Simulation summary

Compound; Symmetry; Case; Theory; Remark; Result
YFe2Ga2B (yttrium iron gallium boride); P4/mmm; -; r²SCAN; -; "quadrupole coupling size (Ga) 1.17 MHz; highest NQR line (Ga) 0.614 MHz; field gradient Vzz (B) 1.30 ×10²¹ V/m²; field gradient's asymmetry (B) 0.00; quadrupole coupling size (B) 1.28 MHz; highest NQR line (B) 0.640 MHz"
MoRu intermetallic; Cmmm; -; r²SCAN; -; "interband ε2 (0.5 eV) 24; interband ε2 (0.75 eV) 40; interband ε2 (1 eV) 47; interband ε2 (1.25 eV) 56; interband ε2 (1.5 eV) 52; interband ε2 (2 eV) 45"
YZn3As3; Ama2; -; r²SCAN; -; volume 21 Å³ per atom
Ba3Y2F12 (barium yttrium fluoride); P4/mbm; -; r²SCAN; without LO-TO splitting; top optical phonon 457 cm⁻¹
Zr2MoRu5B2 (zirconium molybdenum ruthenium boride); P4/mbm; -; r²SCAN; -; "colour CIELAB (L*) 80; colour CIELAB (a*) 1; colour CIELAB (b*) 0.00; colour CIELAB (C*) 1"
InGaSnO5 (indium gallium tin oxide); P2/m; -; r²SCAN; -; "electron Frohlich coupling 1.20; electron polaron binding 80 meV; electron polaron mass 0.31 m_e; mean longitudinal polar phonon 65 meV"
tetragonal palladium sulfide; -; neutral vacancy on the Pd sublattice (V(Pd)), 2c site (0, 0.5, 0), under Pd-rich conditions; r²SCAN; -; "unrelaxed formation energy 2.70 eV; change of net moment 0.0 μB"
ordered Cd0.5Zn0.5Te; R3m; substitutional Ho on the Cd site (Ho(Cd)); r²SCAN+rVV10 with HSE06 band edges; 4f levels left out; transition level below conduction band (+1/0) 0.02 eV